First-principles data

With PBEsol, we obtain for GeSnV₆ (Pm3̄, no. 200) a Poisson's ratio (Hill average) of 0.382, a longitudinal speed of sound in a polycrystal of 5.805 km/s, a transverse speed of sound in a polycrystal of 2.538 km/s and an elastic Debye temperature of 355.1 K.
Calculations on BiIrO₆Zr (P3̄1c, no. 163) with r2SCAN yield a states at the Fermi level per eV per atom of its element (Bi 6s) of 0.013, a states at the Fermi level per eV per atom of its element (Bi 6p) of 0.077, a states at the Fermi level per eV per atom of its element (Zr 4d) of 0.054, a states at the Fermi level per eV per atom of its element (Ir 5d) of 1.26 and a states at the Fermi level per eV per atom of its element (O 2p) of 0.16.
With r2SCAN, we obtain for delta′-O₃SiSr (P2₁/c, no. 14) a highest polar longitudinal frequency of 1096 cm-1.
Calculations on Al₂As₃In₂Sb (Cm, no. 8) with HSE06 yield a lattice constant a of 14.03 Å, a lattice constant b of 4.233 Å, a lattice constant c of 7.377 Å, a density of 4.854 g/cm³, a mean distance to the nearest neighbour of 2.539 Å and a mean distance from As to its 4 nearest neighbours of 2.561 Å.
With r2SCAN, we obtain for Cu₃Nb₂O₈ (P1̄, no. 2) (at 300 K) a median speed (heat carriers along the best direction) of 2.2 km/s and a median lifetime (heat carriers along the best direction) of 12 ps.
With r2SCAN, we obtain for C15 EuPd₂ a wavelength (dip in reflectance) of 600 nm and a reflectance (dip in reflectance) of 53 %.
With BLYP, we obtain for layered monoclinic GeS₂ (remark: it relaxed far from the starting structure) a calculated least direct gap of 2.08 eV.
With r2SCAN, we obtain for Ca₂Ge₇O₁₆ (P4̄b2, no. 117) a density of 4.66 g/cm³, an energy above competing phases of 2 meV/atom and a cohesive energy of 5.19 eV/atom.
Calculations on Cl₆LiScV (P3̄1c, no. 163) with r²SCAN+U yield an effective density of valence states at 300 K of 1.7e+21 per cm³, a distance to the next valence band of its spin of 0.00 eV and a distance to the valence top of the other spin of 2.03 eV.
Calculations on Al on Zr's site next to Sr on Hf's site in HfZrO4 (Pc) (an ordered alloy) with HSE06 (remark: shallow levels aren't counted) yield a lowest stable charge of -3 e.
Calculations on GeMnSe₃ (R3̄, no. 148) with r²SCAN+rVV10 yield a resistivity times mean free path along worst axis of 47.9 ×10⁻¹⁶ Ω m² and a spin polarisation of current of 100 %.
Calculations on CsRbSnTeS2 (C2/m) (at 300 K) with r²SCAN+rVV10 yield a lattice thermal conductivity (a) of 0.46 W/(m K), a lattice thermal conductivity (b) of 0.65 W/(m K) and a lattice thermal conductivity (c) of 0.41 W/(m K).